DFT results

At the r²SCAN+U level, B2NiO6Sr2 (C2/m) shows a first-order pressure coefficient of the electronic gap of 37.9 meV/GPa, a theoretical dE_g/d ln V of -4.08 eV, a logarithmic volume derivative of the magnetic moment of 0.00 and a bulk modulus (K) of 108 GPa.

According to r²SCAN+U, Co2O16P5 (P2/c) has a first-order pressure coefficient of the electronic gap of 23.6 meV/GPa, a theoretical dE_g/d ln V of -1.20 eV, a theoretical logarithmic volume derivative of the minimum direct bandgap of 0.07 eV, a logarithmic volume derivative of the magnetic moment of 2.26 and a bulk modulus (K) of 50.7 GPa.

According to r²SCAN+rVV10, Cs2HgI2F2 (I4/mmm) has a first-order pressure coefficient of the electronic gap of -10.6 meV/GPa, a theoretical dE_g/d ln V of 0.21 eV, a theoretical logarithmic volume derivative of the minimum direct bandgap of 1.13 eV and a bulk modulus (K) of 19.8 GPa.

According to r2SCAN, CaO8SnV2 (C2/m) has a first-order pressure coefficient of the electronic gap of 22.7 meV/GPa, a theoretical dE_g/d ln V of -1.34 eV, a theoretical logarithmic volume derivative of the minimum direct bandgap of -0.05 eV and a bulk modulus (K) of 58.9 GPa.

According to r²SCAN+rVV10, Zn4TeSe3 (P-43m) has a first-order pressure coefficient of the electronic gap of 43.7 meV/GPa, a theoretical dE_g/d ln V of -2.76 eV, a theoretical logarithmic volume derivative of the minimum direct bandgap of -2.76 eV and a bulk modulus (K) of 63.1 GPa.

According to r²SCAN+U, BaY2NiO5 (Immm) has a first-order pressure coefficient of the electronic gap of -28.5 meV/GPa, a theoretical dE_g/d ln V of 4.10 eV, a theoretical logarithmic volume derivative of the minimum direct bandgap of 3.14 eV, a logarithmic volume derivative of the magnetic moment of 0.04 and a bulk modulus (K) of 144 GPa.

At the r2SCAN level, As2BaIn2O7 (R32) shows a first-order pressure coefficient of the electronic gap of 70.2 meV/GPa, a theoretical dE_g/d ln V of -3.72 eV, a theoretical logarithmic volume derivative of the minimum direct bandgap of -3.74 eV and a bulk modulus (K) of 53.1 GPa.

According to r2SCAN, alpha-trizinc bis(orthophosphate) has a first-order pressure coefficient of the electronic gap of 38.4 meV/GPa, a theoretical dE_g/d ln V of -1.16 eV, a theoretical logarithmic volume derivative of the minimum direct bandgap of -1.16 eV and a bulk modulus (K) of 30.3 GPa.

At the r2SCAN level, Ca3InP3 (Pnma) shows a first-order pressure coefficient of the electronic gap of -28.2 meV/GPa, a theoretical dE_g/d ln V of 1.43 eV, a theoretical logarithmic volume derivative of the minimum direct bandgap of 1.43 eV and a bulk modulus (K) of 50.9 GPa.

According to r²SCAN+rVV10, C9H10ClNO3 (Cc) has a first-order pressure coefficient of the electronic gap of -105 meV/GPa, a theoretical dE_g/d ln V of 1.72 eV, a theoretical logarithmic volume derivative of the minimum direct bandgap of 1.40 eV and a bulk modulus (K) of 16.5 GPa.

According to r2SCAN, HNNa2O3S (Pccn) has a first-order pressure coefficient of the electronic gap of 126 meV/GPa, a theoretical dE_g/d ln V of -3.42 eV, a theoretical logarithmic volume derivative of the minimum direct bandgap of -3.42 eV and a bulk modulus (K) of 27.1 GPa.

At the r²SCAN+U level, BaCaO9P2V (P21/c) shows a first-order pressure coefficient of the electronic gap of -2.2 meV/GPa, a theoretical dE_g/d ln V of 0.19 eV, a theoretical logarithmic volume derivative of the minimum direct bandgap of 0.14 eV, a logarithmic volume derivative of the magnetic moment of 0.24 and a bulk modulus (K) of 84.7 GPa.

At the r²SCAN+rVV10 level, C12H10O2 (P-1) shows a first-order pressure coefficient of the electronic gap of -84.9 meV/GPa, a theoretical dE_g/d ln V of 1.19 eV, a theoretical logarithmic volume derivative of the minimum direct bandgap of 1.02 eV and a bulk modulus (K) of 14.0 GPa.

At the r²SCAN+U level, CaGa2MoO6 (C2/c) shows a first-order pressure coefficient of the electronic gap of 5.2 meV/GPa, a theoretical dE_g/d ln V of -0.82 eV, a theoretical logarithmic volume derivative of the minimum direct bandgap of -0.82 eV, a logarithmic volume derivative of the magnetic moment of 0.25 and a bulk modulus (K) of 157 GPa.

According to r2SCAN, FeLaN2 (P3121) has a first-order pressure coefficient of the electronic gap of -14.7 meV/GPa, a theoretical dE_g/d ln V of 2.00 eV, a theoretical logarithmic volume derivative of the minimum direct bandgap of 2.39 eV, a logarithmic volume derivative of the magnetic moment of 0.64 and a bulk modulus (K) of 136 GPa.

According to r2SCAN, Bi3Br2LiO4 (Amm2) has a first-order pressure coefficient of the electronic gap of -10.0 meV/GPa, a theoretical dE_g/d ln V of 0.41 eV, a theoretical logarithmic volume derivative of the minimum direct bandgap of -0.36 eV and a bulk modulus (K) of 41.4 GPa.

At the r²SCAN+U level, O4TiW (P2/m) shows a first-order pressure coefficient of the electronic gap of -6.3 meV/GPa, a theoretical dE_g/d ln V of 1.52 eV, a theoretical logarithmic volume derivative of the minimum direct bandgap of 1.37 eV, a logarithmic volume derivative of the magnetic moment of 0.58 and a bulk modulus (K) of 242 GPa.

According to r2SCAN, AsPSiZn (I212121) has a first-order pressure coefficient of the electronic gap of -21.2 meV/GPa, a theoretical dE_g/d ln V of 1.80 eV, a theoretical logarithmic volume derivative of the minimum direct bandgap of 2.02 eV and a bulk modulus (K) of 84.9 GPa.

At the r2SCAN level, Ba2N15Rb (P2/c) shows a first-order pressure coefficient of the electronic gap of -14.9 meV/GPa, a theoretical dE_g/d ln V of 0.48 eV, a theoretical logarithmic volume derivative of the minimum direct bandgap of 0.42 eV and a bulk modulus (K) of 32.5 GPa.

At the r²SCAN+rVV10 level, Ag2BaHfS4 (I222) shows a first-order pressure coefficient of the electronic gap of -72.2 meV/GPa, a theoretical dE_g/d ln V of 3.02 eV, a theoretical logarithmic volume derivative of the minimum direct bandgap of 3.39 eV and a bulk modulus (K) of 41.9 GPa.

According to r2SCAN, α-hafnium oxyphosphate (C2/m) has a first-order pressure coefficient of the electronic gap of 26.1 meV/GPa, a theoretical dE_g/d ln V of -1.84 eV, a theoretical logarithmic volume derivative of the minimum direct bandgap of -0.83 eV and a bulk modulus (K) of 70.5 GPa.

At the r2SCAN level, BaGaHSn (P3m1) shows a first-order pressure coefficient of the electronic gap of 103 meV/GPa, a theoretical dE_g/d ln V of -4.09 eV, a theoretical logarithmic volume derivative of the minimum direct bandgap of -4.09 eV and a bulk modulus (K) of 39.6 GPa.

According to r²SCAN+rVV10, Mo2Se4Te2W (P3m1) has a first-order pressure coefficient of the electronic gap of 20.8 meV/GPa, a theoretical dE_g/d ln V of -0.70 eV, a theoretical logarithmic volume derivative of the minimum direct bandgap of -1.93 eV and a bulk modulus (K) of 33.5 GPa.

According to r2SCAN, monazite-type calcium sulphate has a first-order pressure coefficient of the electronic gap of 86.8 meV/GPa, a theoretical dE_g/d ln V of -6.53 eV, a theoretical logarithmic volume derivative of the minimum direct bandgap of -6.53 eV and a bulk modulus (K) of 75.3 GPa. Measurements on CaSO4 (anhydrite, Cmcm) find a bulk modulus of 56 GPa.